First-principles data

Crystal  Symmetry  Case  Method  E<sub>surf</sub> [J m⁻²]
cubic NbVMn<sub>4</sub>  F-43m  (110)-oriented surface  r²SCAN  2.12
Eu(BH4)2  Pbcn  (001) surface, ending in H over H  r²SCAN  0.16
Cu2MgSiTe4  I-42m  (103) surface  r²SCAN+rVV10  0.55
tetragonal Th<sub>2</sub>Ge  I4/mcm  (111)-oriented surface  r²SCAN+rVV10  1.58